Calculated properties

LuB2C2 (space group P4/mbm)
functional: r2SCAN meta-GGA
shear modulus: 128 GPa
Young's modulus: 314 GPa

SrCaAgAu (space group Amm2)
functional: r2SCAN meta-GGA
absorption of a small sphere in water (400 to 700 nm): 37 μm²/μm³
absorption of a small sphere in water (700 to 1350 nm): 7.7 μm²/μm³

cesium dodecaborate (Cs2B12H12) (space group Fm-3), evaluated at temperature T = 300 K
functional: r2SCAN meta-GGA
isochoric heat capacity: 1.16 MJ/(m³ K)

BaMg3Sn3 (space group P21/m)
functional: r2SCAN meta-GGA
states at Fermi level with spin-orbit coupling: 0.17 per eV per atom

C14H20CoN18S2 (space group P-1)
functional: r²SCAN+rVV10
quadrupole coupling size (S): 34.3 MHz
highest NQR line (S): 17.2 MHz

FeCo4Pt (space group P6/mmm)
functional: r2SCAN meta-GGA
calculated band gap with spin-orbit coupling: 0.00 eV

La5Fe2Au (space group I4/mcm)
functional: r2SCAN meta-GGA
nearest neighbours (Fe–Fe): 2.30 Å
nearest neighbours (La–Fe): 3.07 Å
nearest neighbours (La–Au): 3.26 Å

ordered Hg0.25Zn0.75S (space group Pmn21), evaluated at temperature T = 300 K
functional: r2SCAN meta-GGA
cubic forces at classical thermal displacements percent of harmonic: 22
four phonon percent of heat carrying phonons scattering: 20
tunnelling percent of conductivity: 3

AgRhTe2 (space group R-3m)
functional: MACE-MPA-0 (machine-learned potential)
shear modulus (Hill average): 15.85 GPa
Young's modulus (Hill average): 43.84 GPa
elastic constant C11: 78.76 GPa
elastic constant C12: 39.38 GPa
elastic constant C13: 49.10 GPa
elastic constant C33: 167.3 GPa

K2LiVBr6 (space group C2/m)
functional: HSE06 hybrid DFT
sizes of the largest moments within atomic spheres (V): 1.83 μB

TiBC (space group P63/mmc)
functional: r2SCAN meta-GGA
resistivity from phonons at 300 K (in the basal plane): 25.43 μΩ cm
resistivity from phonons at 300 K (along c): 26.03 μΩ cm
electron-phonon coupling constant λ: 1.224
electrons' mean free path at 300 K: 2.802 nm

ThPt (space group Cmcm)
functional: r2SCAN meta-GGA
resistivity times mean free path along worst axis: 15.2 ×10⁻¹⁶ Ω m²